We ran DFT (r2SCAN) on titanium tantalum tin carbide (Ti2TaSn2C2) (R-3m) and found that its cell volume V (hexagonal axes, 21 atoms) is 316.3 Å³ and its volume per atom is 15.06 Å³.
We ran DFT (r2SCAN) on V4CrOs (P3m1) and found that its cell volume V is 77.58 Å³ and its number of atoms in the cell is 6.
When Ba3SiO5 (I4/mcm) is calculated with r²SCAN+rVV10, the cell volume V (36 atoms) is 592.6 Å³.
When Hg3SeTe2 (P3m1) is calculated with DFT (PBEsol), the cell volume V is 390.9 Å³ and the number of formula units Z is 2.